R-3m Bi4Se3(0001) on Fm-3m HfO2(111) by r²SCAN+rVV10 => shortest film–substrate distance 3.23 Å, interfacial dipole shift 0.0397 eV
Nb₃TiV₈ in P3m1 by r²SCAN => a-axis resistivity at 300 K 110 μΩ cm, c-axis resistivity at 300 K 150 μΩ cm
Chevrel phase MgMo₆S₈ by r²SCAN => elastic constant C11 87.6 GPa, elastic constant C12 50.9 GPa, elastic constant C13 55.6 GPa, elastic constant C33 215 GPa, elastic constant C44 23.9 GPa, elastic constant C14 12.6 GPa
Co₂PbZr₂ in P4/mbm by r²SCAN => calculated E_g 0.00 eV
C14H18N2S6 in P-1 by r²SCAN+rVV10 shifted to the HSE06 gap => long-wavelength refractive index 2.25, high-frequency dielectric constant 5.05, static electronic birefringence 0.944, Δn(589 nm) 3.606, E_onset (direct absorption, α = 1/μm) 1.79 eV
O₆Sn₅ in P2₁/c, temp. 600 K by r²SCAN+rVV10 => phonon thermal conductivity 2.1 W/m-K, isotopically pure κ_ph 2.1 W/m-K, lattice thermal conductivity at a crystallite size of 100 nm 1.7 W/m-K, lattice thermal diffusivity 0.94 mm²/s, C_V/V 2.27 MJ/(m³ K), heat-capacity-weighted anharmonic phonon linewidth as a percentage of frequency 3.7
FeGa₂SSe₃ in P1 by r²SCAN => elastic constant C45 0.1 GPa, elastic constant C46 -0.1 GPa, elastic constant C56 0.4 GPa
CoO₈P₂W in P2₁/m by HSE => max. abs. magnetic moment per Co atom (within atomic spheres) 2.59 μB, max. abs. magnetic moment per W atom (within atomic spheres) 0.94 μB
Se₄TeTi in C2/m by r²SCAN+rVV10 => depth of the monolayer valence band maximum below the vacuum level 5.43 eV, electron affinity (EA) of a single layer 5.04 eV, layer height h from lowest to highest nucleus 3.14 Å, bulk interlayer spacing 6.06 Å, minimum interatomic separation between neighbouring layers 3.57 Å
ordered Sn₀.₁₂₅Si₀.₃₇₅Ge₀.₅ in Fmm2, neutral missing Sn atom, 32-site supercell, all Δμ = 0 relative to the elemental phases by SCAN (remark: doubtful: it includes the strain energy of another functional's geometry) => formation energy E_f 2.89 eV
Cl₄RaSr in P4/mmm by HSE => calculated smallest direct band-gap energy E_g,dir 6.39 eV, calculated electronic band gap E_g with SOC included 6.33 eV, calculated E_g^dir (with SOC) 6.39 eV
Al₅Sb₃Te₃(331̄) in Cm by r²SCAN => specific surface energy 0.53 J m-2
Al₃Cr₂O₁₂Y₃ in Ia3̄d by r²SCAN+U => exothermicity of the reaction with ice 0.08 eV per molecule
ordered In₀.₅Al₀.₂₅Ga₀.₂₅Te in I4̄2m by MACE-MPA-0 (machine-learned potential) => polycrystalline shear modulus in the Voigt-Reuss-Hill approximation 8.19 GPa, Hill Young's modulus E_H 20.66 GPa, VRH Poisson's ratio 0.261, longitudinal wave velocity of the polycrystalline aggregate 2.192 km/s, polycrystalline shear wave velocity 1.247 km/s, Debye temperature from elastic wave velocities 128.7 K
amorphous Hf₀.₄₆Al₀.₃₈Si₀.₁₆O₁.₈₁ by r²SCAN+rVV10 (remark: a learned potential made the glass) => constant-volume specific heat (harmonic approximation, 500 K) 0.475 kJ/(kg K), constant-volume specific heat (harmonic approximation, 600 K) 0.497 kJ/(kg K)
LaCoPoO6 in P312, (11-20) surface, 5.2 Å film by vdW-DF2 => surface electron affinity 5.68 eV
ordered CaRuSn₀.₅Si₀.₅ in P4mm by r²SCAN => density of states at the Fermi level with spin-orbit coupling 0.34 per eV per atom
F₉Li₄V₂ in P3̄c1 by r²SCAN+U => calculated E_g 1.16 eV
NO₂Zr₆(001) in Pnnm, outermost layer Zr₂O, subsurface Zr₂N by r²SCAN => perpendicular relaxation of the outermost oxygen atoms away from the slab's central plane -0.25 Å, perpendicular relaxation of the outermost zirconium atoms away from the slab's central plane -0.08 Å
RhRu₄Ta₅ in P4/mmm by r²SCAN => R at λ = 450 nm 54 %, R at λ = 550 nm 54 %, R at λ = 633 nm 52 %, R at λ = 650 nm 52 %
Cr₂Sb₃ in C2/m by r²SCAN => product of resistivity and electron mean free path along the least favourable axis 165 ×10⁻¹⁶ Ω m²
RbLiTiSe3 in C2/c by HSE => calculated E_g 1.58 eV
Ga₂InLaO₆ in Pnma by r²SCAN => enthalpy of formation -2.41 eV per atom
Ge₂O₇Y₂(102̄) in P2₁/c by r²SCAN => VBM depth below vacuum 6.66 eV